{"compound": "InGeSe", "space_group": "R-3m, #166", "method": "HSE06+D3", "calculated min. direct gap [eV]": 0.78, "volumetric mass density [g/cm3]": 5.61, "decomposition energy (negative if stable) [meV/atom]": 13}
{"compound": "Ag₃I₂F", "space_group": "Cmcm, #63", "method": "r2SCAN+rVV10", "conduction-band effective mass along b [m0]": 0.25, "effective mass of electrons along the crystallographic c axis [m0]": 0.32, "electron effective mass along the a axis [m0]": 0.49}
{"compound": "Cs3Sr2Br2Cl5", "space_group": "I4/mmm", "method": "r2SCAN+rVV10", "energy above the convex hull [meV/atom]": 34, "cohesive energy Ec [eV atom⁻¹]": 3.83, "volumetric mass density [g/cm3]": 3.31}
{"compound": "VCrB₃", "space_group": "Cmcm, #63", "method": "DFT (r2SCAN)", "V 3d orbital occupancy per atom": 3.9, "barycentre of the filled part of the V 3d band referenced to the Fermi energy [eV]": -3.34, "Cr 3d orbital occupancy per atom": 5.1, "barycentre of the filled part of the Cr 3d band referenced to the Fermi energy [eV]": -2.70, "B 2p orbital occupancy per atom": 2.6, "barycentre of the filled part of the B 2p band referenced to the Fermi energy [eV]": -5.80}
{"compound": "amorphous Hf₁₈.₁₈Si₁₈.₁₈O₄₅.₄₅N₁₈.₁₈", "system": "nitrogen vacancy (VN), mean over sites", "method": "hybrid DFT (HSE06)", "remark": "this method missed its lab check in oxides; a learned potential made the glass; only 2 of 6 sites gave a value", "vertical trap level above the valence band edge for q = +1 → 0 [eV]": 4.45, "vertical charge transition level below the CBM, charge +1 to 0 [eV]": 0.01}
{"compound": "Er₃CoGaS₇", "space_group": "P6₃, #173", "method": "DFT (r2SCAN)", "Curie-Weiss temperature ΘCW (4f moments not included) [K]": 57}
{"compound": "RhPd₉Pt₂", "space_group": "P4/mmm, #123", "method": "DFT (r2SCAN)", "distance between nearest palladium atoms [angstrom]": 2.74, "shortest Rh–Pd bond length [angstrom]": 2.74, "shortest Pd–Pt bond length [angstrom]": 2.76}
{"compound": "Sn₄OF₆", "space_group": "P2₁2₁2₁, #19", "method": "DFT (r2SCAN)", "Kurtz–Perry effective second-harmonic generation coefficient dKP [pm/V]": 0.38, "max. d_SHG (all polarizations parallel) [pm/V]": 0.51, "Miller's delta [pm/V]": 0.027}
{"compound": "C2H10Br2N4OS2", "space_group": "P2/c", "method": "hybrid DFT (HSE06)", "calculated min. direct gap [eV]": 4.50, "calculated electronic band gap Eg with SOC included [eV]": 4.39}
{"compound": "CsAgIn₂Te₄", "space_group": "P3₁21, #152", "method": "DFT (r2SCAN)", "bulk modulus K [GPa]": 22}
{"compound": "La2ScInO6", "space_group": "P21/c", "method": "DFT (r2SCAN)", "u_rms(In) along a at 298 K [angstrom]": 0.061, "r.m.s. amplitude of vibration of indium parallel to the b axis at 298 K [angstrom]": 0.060, "298 K rms displacement ⟨u_c²⟩^(1/2) of indium atoms [angstrom]": 0.060, "u_rms(O) along a at 298 K [angstrom]": 0.085, "r.m.s. amplitude of vibration of oxygen parallel to the b axis at 298 K [angstrom]": 0.087, "298 K rms displacement ⟨u_c²⟩^(1/2) of oxygen atoms [angstrom]": 0.088}
{"compound": "O-terminated diamond(111)/Ti₅Si₃ interface", "method": "r2SCAN with HSE06 band edges", "remark": "this method failed its lab check", "n-type Schottky barrier height [eV]": 3.15, "p-type Schottky barrier height [eV]": 2.15}
{"compound": "Pr₂TiO₅", "space_group": "Pnma, #62", "method": "DFT (r2SCAN)", "vibrational Helmholtz energy A_vib at 50 K [meV/atom]": 62, "vibrational Helmholtz energy A_vib at 100 K [meV/atom]": 60, "vibrational Helmholtz energy A_vib at 200 K [meV/atom]": 50, "vibrational Helmholtz energy A_vib at 298 K [meV/atom]": 32, "vibrational Helmholtz energy A_vib at 600 K [meV/atom]": -59, "vibrational Helmholtz energy A_vib at 1000 K [meV/atom]": -236}
{"compound": "C2/c NdB₃O₆(10-1) on an I4/mmm SnF₄(001) substrate", "method": "r2SCAN+rVV10 with HSE06 band edges", "remark": "4f levels left out", "hole barrier from the film into the substrate [eV]": 4.32, "electron barrier from the substrate into the film [eV]": 6.22}
{"compound": "SrIrPtAl₂", "space_group": "P4/nmm, #129", "method": "DFT (r2SCAN)", "reflectivity for light of wavelength 450 nm [%]": 58, "reflectivity for light of wavelength 550 nm [%]": 61, "reflectivity for light of wavelength 633 nm [%]": 62, "reflectivity for light of wavelength 650 nm [%]": 62}
{"compound": "Th₃Ir₂Ga₂", "space_group": "Immm, #71", "method": "DFT (r2SCAN)", "E_f [eV atom⁻¹]": -0.88}